First-principles data

Formula & Symmetry & Theory & Maximum phonon energy [meV] \\
\hline
HoPtAs & P63/mmc & r²SCAN & 31 \\
W2Zr & #227 & r²SCAN & 32 \\
Ag2Si2Sr & #139 & r²SCAN & 51 \\
In5IrLa & #123 & r²SCAN & 23 \\